compound & symmetry & system & functional & ⟨σ∥⟩ (tension positive) [GPa] \\
\hline
BrI & Cmcm, no. 63 & under biaxial strain of -3% in the (001) plane, other dimensions fixed & r2SCAN+D3(BJ) & -0.720 \\